Calculated properties

* SrNiC [P-1]: r2SCAN magnetic moment per formula unit 0.00 μB